formula, space group, system, method, surface electron affinity [eV], experimental value
AlNiY2O6, P21/c, "(001) surface plane, outermost layer half a layer of O, subsurface NiAl, from the bulk band edges", r²SCAN+U, 5.3, -
CuBiO3, Pnma, "(001) surface plane, outermost layer half a layer of Bi2Cu2, subsurface O, 2 O, 2 O, O, Bi2Cu2 and O, from the bulk band edges", HSE06, 5.0, -
VSnMnF6, P-31c, "(10-10) surface plane, outermost layer half a layer of Sn2F4, subsurface MnV, from the bulk band edges", r²SCAN+U, 1.9, -
RbUO3Cl, P21/m, "(001) surface, ending in Cl over RbO, from the bulk band edges", HSE06, 4.2, -
layered perovskite strontium pyroniobate, Cmc21, "(150) surface plane, outermost layer SrO2, subsurface Nb, from the bulk band edges", r2SCAN, 3.3, -
pinchite (Hg5O4Cl2), -, "(130) surface plane, outermost layer Cl (out of Hg2Cl), subsurface Cl, HgO2, 2 O, Hg, 2 Hg (out of Hg2Cl) and 2 Hg, from the bulk band edges", HSE06, 6.0, -
Cu2Ag2TeO6, C2/m, "(001) surface plane, outermost layer half a layer of Ag, subsurface 2 O, from the bulk band edges", HSE06, 2.5, -
B2 barium monoselenide, -, "(111) surface plane, outermost layer half a layer of Ba, subsurface Se, from the bulk band edges", r²SCAN+rVV10, 2.1, "BaSe (cubic, Fm-3m): surface electron affinity 0.95 eV (298 K)"